Computed values

hexagonal As1 Lu1 Pt1 (P63/mmc) was studied in r2SCAN, where its cell volume (Z = 2) equals 116.7 Å³. Within revPBE, half-Heusler ZrNiSn (F-43m) is found to have a conventional cell volume of 235.2 Å³ and a number of atoms in the cell of 12. Within MACE-MPA-0 (machine-learned potential), Sr2FeMoO6 (I4/m) is found to have a unit cell volume (Z = 2) of 258.0 Å³. CsScO(CN2) (P4/nmm) was studied in r2SCAN+rVV10, where its volume of the conventional unit cell (12 atoms) equals 234.5 Å³. Within r2SCAN, triclinic Ag1 Ca2 F7 (P-1) is found to have a volume of the conventional unit cell of 281.0 Å³ and a number of atoms in the cell of 20. monoclinic ordered Al0.5Ga0.5TaO4 (Cm) was studied in r2SCAN, where its unit cell volume equals 291.6 Å³, its number of atoms in the cell equals 24 and its volume per atom equals 12.15 Å³. BaReBi2 (I-4m2) was studied in PBE, where its cell volume V equals 493.3 Å³ and its number of atoms in the cell equals 16. ScTiVIr2 (I-4m2) was studied in vdW-DF3-opt2, where its cell volume equals 176.7 Å³ and its number of atoms in the cell equals 10. Within r2SCAN, rhombohedral Fe8 Hf3 Ir1 (R3m) is found to have a unit cell volume (hexagonal axes) of 503.3 Å³ and a number of formula units Z of 3. Within HSE06+D3(BJ), orthorhombic Nb1 Se2 (Fmm2) is found to have a volume of the unit cell of 245.2 Å³ and a number of atoms in the cell of 12. cubic Fe1 P27 Zr26 (Fm-3m) was studied in r2SCAN, where its cell volume equals 3983 Å³ and its number of atoms in the cell equals 216. Within r2SCAN, cubic As7 B8 Sb1 (F-43m) is found to have a conventional cell volume of 910.7 Å³ and a number of atoms in the cell of 64.